First-principles data

HSE gives a complex of C incorporated on the Si sublattice and C incorporated on the Si sublattice in zinc-blende GeSi (ordered alloy phase) (remark: C_Si–C_Si can rearrange into a lower defect) a total magnetization for charge state q = 0 of 0 Bohr magnetons.